Computed values

Calculations on rhombohedral NiCoO₂ (space group R3̄m) (start: r²SCAN) with spin-polarised G0W0 from r2SCAN yield a margin from the conduction edge up to the lowest empty d level by G0W0 from r2SCAN of 0.00 eV.
Calculations on pyrolusite (MnO₂) (start: r²SCAN) with spin-polarised G0W0 from r2SCAN yield a margin from the conduction edge up to the lowest empty d level by G0W0 from r2SCAN of 0.00 eV.